Simulation summary

Q: What does Boltzmann equation in r²SCAN+rVV10 give for In2GaAs3 (I-4m2)?
A: The relative coherence contribution to the lattice thermal conductivity at 300 K (BTE, r2SCAN) is 0.54 %, the κL,max/κL,min (r2SCAN+vdW, 300 K) is 1.34, the vdW-corrected r2SCAN phonon thermal conductivity κph in the direction of poorest heat conduction at 300 K is 13.85 W m-1 K-1, the average frequency-normalised phonon broadening at 300 K from r2SCAN including dispersion interactions is 0.9 % and the BTE-calculated mean phonon thermal conductivity κph at 300 K using the r²SCAN functional is 17.00 W m-1 K-1.